Computed values

| Formula | Space group | System | Method | Remark | Result |
|---|---|---|---|---|---|
| monoclinic TaSe3(10-1)/tetragonal Ba2ZnN2(101) contact | - | - | r²SCAN+rVV10 with HSE06 band edges | this method failed a lab check: a barrier's change between two metals on one substrate | φ_Bn 0.81 eV; φ_Bp 0.37 eV |
| Ta2NiF12 | P-1 | - | r²SCAN+U+rVV10 and HSE06 | - | frequency ω of the strongest infrared-active mode 558 cm⁻¹; integrated IR intensity (strongest peak) 957 km/mol; total infrared intensity 4172 km/mol; ω_LO,max 744 cm⁻¹ |
| ordered MgSiP1.5As0.5 | C2 | As-site Te (Te_As), 1-in-8 replacement | HSE06 | - | substitutional energy 1.2 eV |
| CdZnSe2 | I-42d | N on Se's site, in the growth that favours it most | r²SCAN+rVV10 with HSE06 band edges | - | formation energy (E_F = E_g/2) 2.38 eV |
| C4H8ClLiO2 | P2_12_12_1 | - | HSE06 | - | high-frequency relative permittivity 2.34; real part of the refractive index 1.53; Δn 0.029; electronic zero-frequency reflectivity R(0) 0.044; α_el 11.1 Å³ per formula unit |
| ScCu4In | F-43m | - | r²SCAN | - | volumetric mass density 7.97 g/cm³; cohesive energy per atom 3.97 eV/atom; density of states at the Fermi level 0.067 per eV per atom |
| Pd2ErYAs2P2 | P4mm | superlattice with 1/1 periodicity | GGA-PBEsol | - | V/N 18 Å3/atom |
| PdCoSi | P4/nmm | - | r²SCAN | - | ΔH_f -0.4 eV/atom |
| P63mc Ru7B3(10-10) on Fm-3m ScS(100) | - | - | r²SCAN+rVV10 | - | ideal work of separation 3.01 J m⁻²; shortest distance across the interface 2.39 Å; ΔΦ (Ru7B3 relative to ScS) 1.88 eV |
| GaZn2Au2Ca | P-3m1 | - | r²SCAN | - | ⟨V_Bader⟩(Ca) 13.9 Å3; ⟨V_Bader⟩(Au) 26.8 Å3; ⟨V_Bader⟩(Zn) 15.4 Å3; ⟨V_Bader⟩(Ga) 16.1 Å3 |
| Mn3Si2Te6 | P-31c | at 600 K | r²SCAN+rVV10 | - | κ_L ∥ a (within one 100 nm grain) 0.73 W m⁻¹ K⁻¹; intragrain lattice thermal conductivity along b for a grain size of 100 nm 0.73 W m⁻¹ K⁻¹; lattice thermal conductivity κ_L of an individual 100 nm crystallite along the c axis 0.51 W m⁻¹ K⁻¹ |
| Fe2MnSi | Fm-3m | - | PBE+D3 | - | ΔH_f -0.4 eV/atom |